DFT-r2SCAN predicts that Ta4GaC3 (P63/mmc) has a volume of the unit cell (16 atoms) of 202.9 Å³.
DFT-PBE predicts that Na$_{2}$MnZnSb$_{2}$ (P-4m2) has a volume of the unit cell of 147.0 Å³ and a number of atoms in the cell of 6.
r2SCAN+rVV10 predicts that Hf(TeO3)2 (P21) has a volume of the unit cell of 275.9 Å³ and a number of atoms in the cell of 18.
DFT-r2SCAN predicts that TaMnSi2 (Cmmm) has a volume of the unit cell (Z = 12) of 639.8 Å³ and a volume per atom of 13.33 Å³.
HSEsol gives beta-MgMoO4 (C2/m) a volume of the unit cell (48 atoms) of 629.3 Å³.
DFT-PBEsol gives Hf4MoGe3 (I4/mcm) a volume of the unit cell of 560.6 Å³, a number of atoms in the cell of 32 and a volume per atom of 17.52 Å³.
DFT-r2SCAN predicts that ScTaO$_{4}$ (P-4m2) has a volume of the unit cell (Z = 1) of 63.45 Å³ and a volume per atom of 10.58 Å³.
MACE-MPA-0 (machine-learned potential) predicts that PrMn$_{2}$Ge$_{2}$C (P4/mmm) has a volume of the unit cell of 89.96 Å³ and a number of atoms in the cell of 6.
DFT-PBEsol gives BaCdIn (C2/m) a volume of the unit cell of 368.6 Å³, a number of formula units Z of 4 and a volume per atom of 30.72 Å³.
DFT-PBEsol predicts that PdNiSn$_{2}$ (P4mm) has a volume of the unit cell of 70.04 Å³, a number of formula units Z of 1 and a volume per atom of 17.51 Å³.
DFT-PBE predicts that NbMoRuCo (Pmmm) has a volume of the unit cell of 57.71 Å³, a number of atoms in the cell of 4 and a volume per atom of 14.43 Å³.
r2SCAN+rVV10 gives Ni(NH3)2I2 (Imm2) a volume of the unit cell (22 atoms) of 295.2 Å³.
AM05 gives RhCu$_{3}$Al$_{6}$ (P3m1) a volume of the unit cell of 147.2 Å³, a number of formula units Z of 1 and a volume per atom of 14.72 Å³.
LAK gives AgNi$_{2}$Al (F-43m) a volume of the unit cell of 215.9 Å³, a number of atoms in the cell of 16 and a volume per atom of 13.49 Å³.
DFT-r2SCAN predicts that Pd$_{5}$Sn (C2/m) has a volume of the unit cell of 187.4 Å³ and a number of atoms in the cell of 12.
r2SCAN+rVV10 gives PbSiCSn (R3m) a volume of the unit cell (hexagonal axes) of 498.2 Å³, a number of formula units Z of 6 and a volume per atom of 20.76 Å³.